Simulation summary

Calculations on GaOCl (gallium oxychloride) (P21/m, No. 11) with rVV10 yield a volume of the unit cell (6 atoms) of 111.6 Å³.

Calculations on Ga2VZr6 (P-62m, No. 189) with DFT-PBEsol yield a unit cell volume of 177.9 Å³, a number of formula units Z of 1 and a volume per atom of 19.77 Å³.

With DFT (r2SCAN), we obtain for Ba2AgO3 (Immm) a unit cell volume of 218.0 Å³, a number of atoms in the cell of 12 and a volume per atom of 18.17 Å³.

With DFT (r2SCAN), we obtain for CuMn3P2 (P-4m2, No. 115) a unit-cell volume of 89.58 Å³ and a number of formula units Z of 1.

Calculations on BeCl4GaLi (P21/m, No. 11) with r2SCAN+rVV10 yield a conventional cell volume (Z = 2) of 299.5 Å³.

With hybrid DFT (HSE06), we obtain for Pb5SSe4 (Immm, No. 71) a unit cell volume of 575.5 Å³ and a number of formula units Z of 2.

With DFT-PBE, we obtain for ordered In0.75Al0.25P0.5As0.5 (R3m, No. 160) a unit cell volume (hexagonal axes, 24 atoms) of 634.6 Å³.

Calculations on AsC2Zr3 (P63/mmc, No. 194) with DFT (r2SCAN) yield a conventional cell volume of 183.7 Å³ and a number of atoms in the cell of 12.

Calculations on ordered Ge0.25Si0.75 (Pmn21, No. 31) with DFT-PBE yield a unit cell volume (8 atoms) of 169.6 Å³.

Calculations on Rb2CuCl4 (rubidium tetrachlorocuprate) (Cmce, No. 64) with r2SCAN+rVV10 yield a conventional cell volume (Z = 4) of 770.3 Å³.

Calculations on Hg4SSeTe2 (Amm2, No. 38) with PET-MAD-S 1.6+D3(BJ) (machine-learned potential) yield a unit cell volume of 992.4 Å³ and a number of formula units Z of 4.

With PET-OMAD-S (machine-learned potential), we obtain for Ag5AuIn2 (I4/mmm, No. 139) a cell volume (Z = 2) of 284.6 Å³.

With DFT (r2SCAN), we obtain for CIn7Nb2 (R-3m, No. 166) a unit cell volume (hexagonal axes, Z = 3) of 652.8 Å³.

Calculations on Cu2MgMo (P4/mmm, No. 123) with DFT-PBEsol yield a unit-cell volume (4 atoms) of 55.50 Å³ and a volume per atom of 13.88 Å³.

Calculations on LiPd5 (Cmmm, No. 65) with hybrid DFT (HSE06) yield a unit cell volume (12 atoms) of 173.9 Å³.

Calculations on α-Bi2O5Se with r2SCAN+D3(BJ) yield a cell volume V of 1013 Å³ and a number of atoms in the cell of 64.

Calculations on TaMoCo2 (P21/m) with MACE-MPA-0 (machine-learned potential) yield a unit cell volume of 107.5 Å³ and a number of formula units Z of 2.

With DFT-PBEsol, we obtain for Y3Se2S (Immm) a conventional cell volume of 266.0 Å³, a number of formula units Z of 2 and a volume per atom of 22.17 Å³.

Calculations on MnTeSe4 (C2/m) with r2SCAN+rVV10 yield a volume of the unit cell (12 atoms) of 293.3 Å³.

With DFT-PBEsol, we obtain for Ti3Mo5 (Im-3m) a volume of the conventional unit cell of 243.9 Å³, a number of formula units Z of 2 and a volume per atom of 15.24 Å³.

With DFT-PBEsol, we obtain for CrCs2F5 (P4/mmm, No. 123) a unit-cell volume (8 atoms) of 168.0 Å³ and a volume per atom of 21.00 Å³.

With DFT (r2SCAN), we obtain for CdSb2Zn2 (P-3m1, No. 164) a conventional cell volume (Z = 1) of 120.7 Å³.

Calculations on Pt3PdSe8 (R-3m) with rev-vdW-DF2 yield a cell volume V (hexagonal axes, 36 atoms) of 807.6 Å³.

With DFT-PBEsol, we obtain for ordered ZnS0.5Se0.5 (P3m1, No. 156) a unit cell volume (4 atoms) of 82.84 Å³ and a volume per atom of 20.71 Å³.

Calculations on MoS8Sn3 (R-3m, No. 166) with DFT (r2SCAN) yield a cell volume (hexagonal axes) of 837.2 Å³ and a number of formula units Z of 3.

Calculations on Ag3O8P2Sr (C2/m, No. 12) with DFT (r2SCAN) yield a unit cell volume of 364.6 Å³ and a number of atoms in the cell of 28.

With DFT-PBEsol, we obtain for GaGe2Ni3 (P6/mmm, No. 191) a volume of the conventional unit cell (Z = 1) of 82.38 Å³.

Calculations on Y3Sc2Al3O12 (Ia-3d) with DFT (r2SCAN) yield a volume of the conventional unit cell (Z = 8) of 1877 Å³.

With DFT (r2SCAN), we obtain for MgHf3Mo (P4/mmm) a volume of the conventional unit cell (20 atoms) of 413.6 Å³ and a volume per atom of 20.68 Å³.

With DFT (r2SCAN), we obtain for Cu3S2Se2Ta (Cmm2, No. 35) a unit-cell volume (16 atoms) of 347.2 Å³.

With r2SCAN+rVV10, we obtain for AuCs2 (R3m, No. 160) a unit cell volume (hexagonal axes, Z = 3) of 572.4 Å³.

Calculations on half-Heusler FeSbTa with DFT (r2SCAN) yield a cell volume V (12 atoms) of 207.1 Å³.